Calculated properties

Y3MgAlS7 (P63) by r2SCAN meta-GGA → isochoric heat capacity (50 K) 55 J/(mol K), isochoric heat capacity (100 K) 146 J/(mol K), isochoric heat capacity (200 K) 238 J/(mol K), isochoric heat capacity (298 K) 268 J/(mol K), isochoric heat capacity (600 K) 290 J/(mol K), isochoric heat capacity (1000 K) 296 J/(mol K)
Sc3Ga, thin (10-10)-oriented layer, thickness ~11 Å, Ti replacing the outermost Sc atoms by PBEsol+DMFT → electronic heat capacity coefficient γ 24.636 mJ/(mol K²)
IrCo2Pt (R-3m, no. 166) by PBEsol+DMFT → electronic heat capacity coefficient γ 45.84 mJ/(mol K²)
Zr5CSb3 (P63/mcm) by r2SCAN meta-GGA → vibrational entropy (50 K) 26.1 J/(mol K), vibrational entropy (100 K) 94.5 J/(mol K), vibrational entropy (200 K) 209.7 J/(mol K), vibrational entropy (298 K) 288.9 J/(mol K), vibrational entropy (600 K) 439.2 J/(mol K), vibrational entropy (1000 K) 552.6 J/(mol K)
Sc2MnRu5Si2 (P4/mbm, no. 127) by r2SCAN meta-GGA → energy above hull 30 meV/atom, cohesive energy 5.82 eV/atom, states at Fermi level 0.63 per eV per atom, unenhanced Sommerfeld coefficient 14.9 mJ/(mol K²), density 7.93 g/cm³
Y4Pd3Cu (Pmm2, no. 25) by r2SCAN meta-GGA → energy above hull 1 meV/atom, cohesive energy 4.84 eV/atom, states at Fermi level 0.64 per eV per atom, unenhanced Sommerfeld coefficient 12.00 mJ/(mol K²), density 6.91 g/cm³
Ca4PtSn3 (Pmm2, no. 25) by r2SCAN meta-GGA → energy above hull 85 meV/atom, cohesive energy 3.74 eV/atom, states at Fermi level 0.56 per eV per atom, unenhanced Sommerfeld coefficient 10.48 mJ/(mol K²), density 5.11 g/cm³, formation energy with spin-orbit coupling -0.756 eV/atom
NaCuZr2F11 (P-1, no. 2) by r2SCAN meta-GGA → vibrational entropy (50 K) 40 J/(mol K), vibrational entropy (100 K) 123 J/(mol K), vibrational entropy (200 K) 274 J/(mol K), vibrational entropy (298 K) 393 J/(mol K), vibrational entropy (600 K) 630 J/(mol K), vibrational entropy (1000 K) 816 J/(mol K)
U2N2Se (P-3m1, no. 164) by r2SCAN meta-GGA → energy above hull 0.0 meV/atom, cohesive energy 6.42 eV/atom, states at Fermi level 0.78 per eV per atom, unenhanced Sommerfeld coefficient 9.15 mJ/(mol K²), density 10.81 g/cm³, formation energy with spin-orbit coupling -1.843 eV/atom
HoWO4Cl (C2/m) by r2SCAN meta-GGA → vibrational entropy (50 K) 20.3 J/(mol K), vibrational entropy (100 K) 59.5 J/(mol K), vibrational entropy (200 K) 128.8 J/(mol K), vibrational entropy (298 K) 179.9 J/(mol K), vibrational entropy (600 K) 285.6 J/(mol K), vibrational entropy (1000 K) 369.6 J/(mol K)
Pd5B2 (C2/c) by r2SCAN meta-GGA → vibrational entropy (50 K) 20.3 J/(mol K), vibrational entropy (100 K) 68.6 J/(mol K), vibrational entropy (200 K) 151.2 J/(mol K), vibrational entropy (298 K) 210.7 J/(mol K), vibrational entropy (600 K) 324.8 J/(mol K), vibrational entropy (1000 K) 412.3 J/(mol K)
YZrCo (P21/m, no. 11) by r2SCAN meta-GGA → energy above hull 161 meV/atom, cohesive energy 4.90 eV/atom, states at Fermi level 0.80 per eV per atom, unenhanced Sommerfeld coefficient 5.61 mJ/(mol K²), density 5.97 g/cm³
La4PTe3 (Cmmm, no. 65) by r²SCAN+rVV10 → energy above hull 6 meV/atom, cohesive energy 5.37 eV/atom, states at Fermi level 0.48 per eV per atom, unenhanced Sommerfeld coefficient 9.04 mJ/(mol K²), density 6.24 g/cm³, formation energy with spin-orbit coupling -1.871 eV/atom
Sc4RhZn3 (P4/mmm, no. 123) by r2SCAN meta-GGA → energy above hull 8 meV/atom, cohesive energy 3.81 eV/atom, states at Fermi level 0.68 per eV per atom, unenhanced Sommerfeld coefficient 12.88 mJ/(mol K²), density 5.53 g/cm³
rhombohedral LaCuO3, -1.2% strain applied along the [11-20] axis by PBEsol+DMFT → electronic heat capacity coefficient γ 3.585 mJ/(mol K²)
fluorite-type HgF2 by GGA-PBEsol → mean linear thermal expansion coefficient at 300 K 23.10 10⁻⁶/K, heat capacity at constant pressure at 300 K 73.11 J/(mol K), entropy at 298.15 K 102.18 J/(mol K)
TiVNb2S8 (P-3m1, no. 164) by PBEsol+DMFT → electronic heat capacity coefficient γ 17.58 mJ/(mol K²)
Co2Al3 (I4/mmm, no. 139), at 3 GPa by PBEsol+DMFT → electronic heat capacity coefficient γ 18.515 mJ/(mol K²)
BiMg2O2(PO4) (Pnma) by r2SCAN meta-GGA → isochoric heat capacity (50 K) 29 J/(mol K), isochoric heat capacity (100 K) 69 J/(mol K), isochoric heat capacity (200 K) 136 J/(mol K), isochoric heat capacity (298 K) 175 J/(mol K), isochoric heat capacity (600 K) 223 J/(mol K), isochoric heat capacity (1000 K) 239 J/(mol K)
B27 YCu by r2SCAN meta-GGA → energy above hull 0.0 meV/atom, cohesive energy 4.25 eV/atom, states at Fermi level 0.62 per eV per atom, unenhanced Sommerfeld coefficient 2.90 mJ/(mol K²), density 5.89 g/cm³
Na2Ho2B2TeO10 (P21/c, no. 14) by r2SCAN meta-GGA → vibrational entropy (50 K) 20 J/(mol K), vibrational entropy (100 K) 80 J/(mol K), vibrational entropy (200 K) 206 J/(mol K), vibrational entropy (298 K) 313 J/(mol K), vibrational entropy (600 K) 551 J/(mol K), vibrational entropy (1000 K) 750 J/(mol K)
ZrVSb (I4/mmm, no. 139) by PBEsol+DMFT → electronic heat capacity coefficient γ 5.127 mJ/(mol K²)
NiAs-type VP by r2SCAN meta-GGA → energy above hull 0.0 meV/atom, cohesive energy 4.95 eV/atom, states at Fermi level 0.38 per eV per atom, unenhanced Sommerfeld coefficient 1.80 mJ/(mol K²), density 4.86 g/cm³; vs experiment: density = 5 g/cm³ (specific gravity)
Hf2TiN3 (Immm, no. 71) by PBEsol+DMFT → electronic heat capacity coefficient γ 6.246 mJ/(mol K²)
CoSi2Al6 (P-62m, no. 189), in the unit cell of CoGa2Al6 by PBEsol+DMFT → electronic heat capacity coefficient γ 9.567 mJ/(mol K²)
AgIn with Pb on 5 of 10 In sites by r2SCAN meta-GGA (remark: it fails the test of stability) → volume change on forming from the elements -0.09 %, heat of formation 0.0588 eV/atom, energy above competing phases 0.1002 eV/atom
BaLaPt2Zn2 (P-3m1, no. 164) by r2SCAN meta-GGA → energy above hull 2 meV/atom, cohesive energy 4.23 eV/atom, states at Fermi level 0.72 per eV per atom, unenhanced Sommerfeld coefficient 10.14 mJ/(mol K²), density 9.07 g/cm³, formation energy with spin-orbit coupling -0.828 eV/atom
V5Mo3 (P4/mmm, no. 123) by r2SCAN meta-GGA → energy above hull 12 meV/atom, cohesive energy 5.13 eV/atom, states at Fermi level 1.05 per eV per atom, unenhanced Sommerfeld coefficient 19.76 mJ/(mol K²), density 8.03 g/cm³
HfTi5In4 (P4/mmm, no. 123) by r2SCAN meta-GGA → energy above hull 35 meV/atom, cohesive energy 4.14 eV/atom, states at Fermi level 0.46 per eV per atom, unenhanced Sommerfeld coefficient 11.0 mJ/(mol K²), density 7.49 g/cm³, formation energy with spin-orbit coupling -0.210 eV/atom
Sc2Cr3Si4 (P41212, no. 92) by r2SCAN meta-GGA → energy above hull 0.0 meV/atom, cohesive energy 4.66 eV/atom, states at Fermi level 0.20 per eV per atom, unenhanced Sommerfeld coefficient 4.14 mJ/(mol K²), density 4.56 g/cm³
EuAg2Si2 (I4/mmm, no. 139) by r2SCAN meta-GGA → energy above hull 0.0 meV/atom, cohesive energy 3.83 eV/atom, states at Fermi level 0.44 per eV per atom, unenhanced Sommerfeld coefficient 5.15 mJ/(mol K²), density 7.25 g/cm³
Zr2TiIn3 (Cmmm, no. 65) by r2SCAN meta-GGA → energy above hull 0.0 meV/atom, cohesive energy 4.26 eV/atom, states at Fermi level 0.54 per eV per atom, unenhanced Sommerfeld coefficient 7.68 mJ/(mol K²), density 7.54 g/cm³